{"compound": "Br1 F2 Na1", "space_group": "P63/mmc, No. 194", "method": "r2SCAN meta-GGA", "Vzz(Na) [×10²¹ V/m²]": 1.13, "asymmetry parameter η of the Na EFG tensor": 0.00, "modulus of the sodium nuclear quadrupole coupling e²Qq/h [MHz]": 2.85, "frequency of the uppermost Na NQR line [MHz]": 1.43, "Vzz(Br) [×10²¹ V/m²]": 159, "asymmetry parameter η of the Br EFG tensor": 0.00}
{"compound": "C18H28F6O6Zn", "space_group": "P-1", "method": "r2SCAN+rVV10", "Vzz(Zn) [×10²¹ V/m²]": -4.29, "asymmetry parameter η of the Zn EFG tensor": 0.78, "modulus of the zinc nuclear quadrupole coupling e²Qq/h [MHz]": 12.6, "frequency of the uppermost Zn NQR line [MHz]": 3.47}
{"compound": "Pd2 Sn3 Sr2", "space_group": "C2/m, No. 12", "method": "r2SCAN meta-GGA", "Vzz(Sr) [×10²¹ V/m²]": -4.79, "asymmetry parameter η of the Sr EFG tensor": 0.69, "modulus of the strontium nuclear quadrupole coupling e²Qq/h [MHz]": 35.3, "frequency of the uppermost Sr NQR line [MHz]": 5.66, "Vzz(Pd) [×10²¹ V/m²]": -3.06, "asymmetry parameter η of the Pd EFG tensor": 0.56}
{"compound": "Al1 F6 In1", "space_group": "R-3, No. 148", "method": "r2SCAN meta-GGA", "Vzz(In) [×10²¹ V/m²]": -0.90, "asymmetry parameter η of the In EFG tensor": 0.00, "modulus of the indium nuclear quadrupole coupling e²Qq/h [MHz]": 16.8, "frequency of the uppermost In NQR line [MHz]": 2.80, "Vzz(Al) [×10²¹ V/m²]": -0.123, "asymmetry parameter η of the Al EFG tensor": 0.00}
{"compound": "Na4 S4 Ti1", "space_group": "P-421c, No. 114", "method": "r2SCAN meta-GGA", "Vzz(Na) [×10²¹ V/m²]": -0.79, "asymmetry parameter η of the Na EFG tensor": 0.40, "modulus of the sodium nuclear quadrupole coupling e²Qq/h [MHz]": 1.98, "frequency of the uppermost Na NQR line [MHz]": 1.02, "Vzz(Ti) [×10²¹ V/m²]": 1.71, "asymmetry parameter η of the Ti EFG tensor": 0.00}
{"compound": "In3 Pd1 Pt2 Zr3", "space_group": "P-62m, No. 189", "method": "r2SCAN meta-GGA", "Vzz(Zr) [×10²¹ V/m²]": 4.75, "asymmetry parameter η of the Zr EFG tensor": 0.58, "modulus of the zirconium nuclear quadrupole coupling e²Qq/h [MHz]": 20.2, "frequency of the uppermost Zr NQR line [MHz]": 5.73, "Vzz(Pd) [×10²¹ V/m²]": 6.08, "asymmetry parameter η of the Pd EFG tensor": 0.00}
{"compound": "Ce1 Cl6 Cs1 Tl2", "space_group": "P21/c, No. 14", "method": "r2SCAN+U", "Vzz(Cs) [×10²¹ V/m²]": -7.36, "asymmetry parameter η of the Cs EFG tensor": 0.41, "modulus of the cesium nuclear quadrupole coupling e²Qq/h [MHz]": 0.611, "frequency of the uppermost Cs NQR line [MHz]": 0.129, "Vzz(Tl) [×10²¹ V/m²]": 3.10, "asymmetry parameter η of the Tl EFG tensor": 0.10}
{"compound": "Ag6SnF12", "space_group": "R-3", "method": "r2SCAN meta-GGA", "Vzz(Ag) [×10²¹ V/m²]": 2.73, "asymmetry parameter η of the Ag EFG tensor": 0.27, "Vzz(Sn) [×10²¹ V/m²]": 1.88, "asymmetry parameter η of the Sn EFG tensor": 0.00}
{"compound": "C3 N3 V8 Zn2", "space_group": "P-3m1, No. 164", "method": "r2SCAN meta-GGA", "Vzz(Zn) [×10²¹ V/m²]": -7.02, "asymmetry parameter η of the Zn EFG tensor": 0.06, "modulus of the zinc nuclear quadrupole coupling e²Qq/h [MHz]": 20.7, "frequency of the uppermost Zn NQR line [MHz]": 6.21}
{"compound": "F1 Se1 Sr1", "space_group": "Immm, No. 71", "method": "r2SCAN meta-GGA", "Vzz(F) [×10²¹ V/m²]": 1.93, "asymmetry parameter η of the F EFG tensor": 0.99}
{"compound": "Cs1 Li1 S2 Sn1", "space_group": "C2/m, No. 12", "method": "r2SCAN+rVV10", "Vzz(Cs) [×10²¹ V/m²]": 6.06, "asymmetry parameter η of the Cs EFG tensor": 0.46, "modulus of the cesium nuclear quadrupole coupling e²Qq/h [MHz]": 0.503, "frequency of the uppermost Cs NQR line [MHz]": 0.105, "Vzz(Li) [×10²¹ V/m²]": 0.046, "asymmetry parameter η of the Li EFG tensor": 0.55}
{"compound": "B1 Cu1 Rh1", "space_group": "Fdd2, No. 43", "method": "r2SCAN meta-GGA", "Vzz(Rh) [×10²¹ V/m²]": -6.18, "asymmetry parameter η of the Rh EFG tensor": 0.92, "Vzz(Cu) [×10²¹ V/m²]": 2.64, "asymmetry parameter η of the Cu EFG tensor": 0.56, "modulus of the copper nuclear quadrupole coupling e²Qq/h [MHz]": 14.0, "frequency of the uppermost Cu NQR line [MHz]": 7.37}